We ran r2SCAN on the (001) surface of NbCoB2 (Pnma) (ending in B over Nb) and found that its isotropic part of the surface stress tensor (positive for tension) is 1.9 N/m.

When the (10-10) face of Al9Co2Sr (P6/mmm, #191) (outermost layer a half layer of SrAl, subsurface 2 Al) is calculated with r2SCAN, the isotropic part of the surface stress tensor (positive for tension) is 0.3 N/m.

When the (001) surface of CaY2S4 (Pnma) (ending in S over Y) is calculated with r2SCAN, the isotropic part of the surface stress tensor (positive for tension) is 0.2 N/m.

When the (110) face of RuTiGe (Ima2, #46) (outermost layer a half layer of Ru, subsurface Ti) is calculated with r2SCAN, the isotropic part of the surface stress tensor (positive for tension) is -1.0 N/m.

When the (010) face of CoYSi2 (Cmcm, #63) (outermost layer Si, subsurface Y) is calculated with r2SCAN, the isotropic part of the surface stress tensor (positive for tension) is -0.1 N/m.

When the (11-20) face of 2H-silver indium oxide (P6_3/mmc, #194) (outermost layer AgInO2, subsurface AgInO2) is calculated with r2SCAN, the isotropic part of the surface stress tensor (positive for tension) is 0.3 N/m.

When the (10-11) face of hexagonal GaPtMn (outermost layer a half layer of Mn, subsurface Ga) is calculated with r2SCAN, the isotropic part of the surface stress tensor (positive for tension) is 1.9 N/m.

We ran r²SCAN+rVV10 on the (010) face of AlHg2CuTe4 (Pmn2_1, #31) (outermost layer Hg2Te2, subsurface CuAlTe2) and found that its isotropic part of the surface stress tensor (positive for tension) is 0.2 N/m.

We ran r2SCAN on the (011) surface of Nb7B4C4 (Immm) (ending in B over B and Nb) and found that its isotropic part of the surface stress tensor (positive for tension) is 1.3 N/m.

We ran r²SCAN+rVV10 on the (241) face of AuCdCsS2 (Cmme, #67) (outermost layer S, subsurface Cs) and found that its isotropic part of the surface stress tensor (positive for tension) is 0.4 N/m.

We ran r2SCAN on the (001) surface of K(H2SO4)(HSO4) (P21/c) (ending in H over O (out of KO2), half a plane of S2O2, 2 O, H, O, H, O, O, S, KO (out of KO2) and H) and found that its isotropic part of the surface stress tensor (positive for tension) is 0.1 N/m.

When the (11-20) face of barium hexafluorogermanate (BaGeF6) (R-3m, #166) (outermost layer 2 F, subsurface BaGeF2) is calculated with r2SCAN, the isotropic part of the surface stress tensor (positive for tension) is 0.7 N/m.